| compound | symmetry | case | functional | result |
|---|---|---|---|---|
| La2PtZn7 | P-4m2 | - | DFT-r2SCAN | colour CIELAB (L*) 82; colour CIELAB (a*) 1; colour CIELAB (b*) 3; colour CIELAB (C*) 3 |
| cinnabar-type HgSe | P3221 | +1.2% shear strain between [11-20] and [1-100] | PET-OMat-S+D3(BJ) (machine-learned potential) | energy relative to the unstrained cell 0.164 meV/atom; shear stress 0.182 GPa |